First-principles data

## SrZn2As2 (I4/mmm)
HSE06 hybrid DFT results
theoretical smallest direct band-gap energy E_g,dir: 1.17 eV
theoretical energy gap including spin-orbit interaction: 0.68 eV

## manganese metagermanate (I4₁/a)
HSE06 hybrid DFT results
theoretical smallest direct band-gap energy E_g,dir: 2.60 eV
calculated density: 5.24 g cm⁻³
decomposition energy ΔE_d (compound minus competing phases): 35 meV atom⁻¹
experiment: MnGeO3 (orthopyroxene, Pbca): density 4.777 g/cm³ (calculated from lattice constants, X-ray diffraction)

## NaIn(TeO₃)₂ (Pbca)
HSE06+D3 results
theoretical smallest direct band-gap energy E_g,dir: 4.38 eV

## BaCd₂CoF₈ (P2/m)
HSE06 hybrid DFT results
theoretical smallest direct band-gap energy E_g,dir: 3.80 eV

## NaTeO₂Br (P2₁/m)
HSE06 hybrid DFT results
theoretical smallest direct band-gap energy E_g,dir: 3.82 eV
theoretical energy gap including spin-orbit interaction: 3.22 eV
theoretical direct band gap with SOC: 3.71 eV

## C₅H₄N₂O₅Pb (P2₁/c)
HSE06 hybrid DFT results
theoretical smallest direct band-gap energy E_g,dir: 3.84 eV
theoretical energy gap including spin-orbit interaction: 3.81 eV
theoretical direct band gap with SOC: 3.81 eV

## Mo₂O₂(PO₄)(P₂O₇) (P1̄)
r2SCAN+U results
theoretical smallest direct band-gap energy E_g,dir: 1.22 eV

## K₅Br₄F (I4/mmm)
HSE06 hybrid DFT results
theoretical smallest direct band-gap energy E_g,dir: 5.36 eV
theoretical energy gap including spin-orbit interaction: 5.19 eV
theoretical direct band gap with SOC: 5.19 eV

## Na₃TlRh₂O₆ (C2/m)
HSE06 hybrid DFT results
theoretical smallest direct band-gap energy E_g,dir: 3.08 eV
theoretical energy gap including spin-orbit interaction: 2.68 eV
theoretical direct band gap with SOC: 3.03 eV

## KEuBr3 (R-3)
r2SCAN+rVV10 results
theoretical smallest direct band-gap energy E_g,dir: 1.25 eV

## FrCmS₂ (R3̄m)
HSE06 hybrid DFT results
theoretical smallest direct band-gap energy E_g,dir: 2.95 eV
theoretical energy gap including spin-orbit interaction: 2.70 eV

## Pr₂ScRhO₆ (P2₁/c)
HSE06 hybrid DFT results
remark: 4f levels left out
theoretical smallest direct band-gap energy E_g,dir: 3.68 eV